Computed values

* In4BPSb4 [R3m]: r²SCAN-L (remark: doubtful: it includes the strain energy of another functional's geometry) ΔH_f 0.19 eV per atom
* HoAgS2 [P4_12_12, no. 92]: r2SCAN ΔH_f -1.56 eV per atom
* TaIr5Al4 [P4/mmm]: r²SCAN+rVV10 ΔH_f -0.98 eV per atom
* La2ScAlO6 [R-3, no. 148]: r2SCAN ΔH_f -3.71 eV per atom
* NdCoIn5 [P4/mmm, no. 123]: r2SCAN ΔH_f -0.34 eV per atom
* CaAg2Se4 [I4_1/a, no. 88]: LDA (remark: doubtful: it includes the strain energy of another functional's geometry) ΔH_f -0.48 eV per atom
* PuHICl [R3m, no. 160]: r²SCAN+rVV10 ΔH_f -1.55 eV per atom
* KRhPu2S4 [Cmcm, no. 63]: r2SCAN ΔH_f -1.67 eV per atom
* Cu3Ge2Sb5 [I-4m2, no. 119]: r²SCAN+rVV10 ΔH_f 0.17 eV per atom
* MoWIr4In2 [P4/mmm, no. 123]: r2SCAN ΔH_f -0.25 eV per atom
* monoclinic sodium metathioantimonite [C2/c, no. 15]: r²SCAN+D4 ΔH_f -0.81 eV per atom
* Ta4AlC3 [P6_3/mmc, no. 194]: vdW-DF3-opt2 ΔH_f -0.64 eV per atom
* FeCoIn [P3m1, no. 156]: PBEsol ΔH_f 0.15 eV per atom
* MoZn2 [Fd-3m, no. 227]: r2SCAN ΔH_f -0.02 eV per atom
* Sr5Mg [P-62m, no. 189]: PET-OMat-S (machine-learned potential) ΔH_f 0.05 eV per atom
* In2B2N3As [Pmm2, no. 25]: LDA (remark: doubtful: it includes the strain energy of another functional's geometry) ΔH_f -0.14 eV per atom